DFT results

Crystal, Space group, System, Functional, Remark, Surface energy [J/m²]
Ru6SiV5 (010) surface, "Cmmm, no. 65", 6.3 Å film, PBEsol, -, 2.85
TaTe6Zr2 (20-1) surface, "C2/m, no. 12", -, vdW-DF-cx, -, 0.23
Ba3O6W (100) surface, "Fm-3m, no. 225", -, r2SCAN, perhaps lowered by a distortion, 0.48
B8MoW (20-23) surface, "P-6m2, no. 187", -, r2SCAN, -, 3.28
AlFeO3 (01-12) surface, "R-3, no. 148", -, r2SCAN, -, 1.49
O13PdTe6 (11-20) surface, "R-3, no. 148", -, r2SCAN+rVV10, -, 0.63
orthorhombic PtSi (110) surface, "Pnma, no. 62", 4.5 Å film, HISS, doubtful: it includes the strain energy of another functional's geometry, 1.68
CrF48In8P7 (110) surface, "P1, no. 1", -, r2SCAN, perhaps lowered by a distortion, 0.14
AgAlMg2Te4 (001) surface, "I-4, no. 82", -, r2SCAN+rVV10, -, 0.50
Ba2GaSe (001) surface, "Cmcm, no. 63", 6.8 Å film, PBEsol, -, 0.61
InMoO4 (10-12) surface, "P-3m1, no. 164", terminated by O over O, r2SCAN+U, -, 0.28
BaCu2Si2O7, Pnma, "(001) surface, ending in 2 O over 2 Cu", r2SCAN, -, 1.05
IrSSi (100) surface, "P21/c, no. 14", -, r2SCAN, -, 0.81
NaCl-type CeO (110) surface, -, 12.2 Å film, HSE06, doubtful: it includes the strain energy of another functional's geometry, 1.60
Al2Sc3Zn4 (001) surface, "C2/m, no. 12", 21.8 Å film, PBEsol, -, 1.31
AuCa2N (021) surface, "Cmcm, no. 63", terminated by CaAu over N, r2SCAN, -, 0.82